r2SCAN predicts that PdIrTe$_{3}$ (Cmc2$_{1}$) has an ε″ (interband, 0.5 eV) of 47, an ε″ (interband, 0.75 eV) of 34, an ε″ (interband, 1 eV) of 28, an ε″ (interband, 1.25 eV) of 24, an ε″ (interband, 1.5 eV) of 18 and an ε″ (interband, 2 eV) of 15.
r2SCAN gives ScHfGa$_{2}$ (Amm2) an ε″ (interband, 3 eV) of 11 and an ε″ (interband, 5 eV) of 11.
r2SCAN predicts that Ca$_{2}$RuGa$_{2}$ (Immm) has an ε″ (interband, 3 eV) of 9.7 and an ε″ (interband, 5 eV) of 4.1.
r2SCAN predicts that SrCaAu2As2 (P-3m1) has an ε″ (interband, 0.5 eV) of 8.8, an ε″ (interband, 0.75 eV) of 10, an ε″ (interband, 1 eV) of 9.9, an ε″ (interband, 1.25 eV) of 7.9, an ε″ (interband, 1.5 eV) of 6.2 and an ε″ (interband, 2 eV) of 14.
r2SCAN gives ScIrZn (Cmcm) an ε″ (interband, 3 eV) of 14 and an ε″ (interband, 5 eV) of 9.2.
r2SCAN predicts that MgAg$_{7}$Ga$_{2}$Sn$_{2}$ (Cmmm) has an ε″ (interband, 3 eV) of 7.8 and an ε″ (interband, 5 eV) of 3.7.
r2SCAN predicts that Ca5Cu2In (I4/mcm) has an ε″ (interband, 0.5 eV) of 73, an ε″ (interband, 0.75 eV) of 41, an ε″ (interband, 1 eV) of 35, an ε″ (interband, 1.25 eV) of 27, an ε″ (interband, 1.5 eV) of 18 and an ε″ (interband, 2 eV) of 9.9.
r2SCAN gives Mg6InSn5 (Immm) an ε″ (interband, 3 eV) of 15 and an ε″ (interband, 5 eV) of 2.1.
r2SCAN predicts that AuAs (P4$_{2}$/mmc) has an ε″ (interband, 0.5 eV) of 0.00, an ε″ (interband, 0.75 eV) of 0.04, an ε″ (interband, 1 eV) of 2.0, an ε″ (interband, 1.25 eV) of 19, an ε″ (interband, 1.5 eV) of 22 and an ε″ (interband, 2 eV) of 17.
r2SCAN gives Sc$_{3}$RhIn$_{2}$AlGe$_{2}$ (Amm2) an ε″ (interband, 0.5 eV) of 16, an ε″ (interband, 0.75 eV) of 12, an ε″ (interband, 1 eV) of 18, an ε″ (interband, 1.25 eV) of 21, an ε″ (interband, 1.5 eV) of 21 and an ε″ (interband, 2 eV) of 19.
r2SCAN predicts that La$_{3}$Ni$_{2}$Zn$_{4}$ (C2/m) has an ε″ (interband, 3 eV) of 8.2 and an ε″ (interband, 5 eV) of 5.2.
r2SCAN predicts that TaMoIrPt (Pmmm) has an ε″ (interband, 3 eV) of 25 and an ε″ (interband, 5 eV) of 14.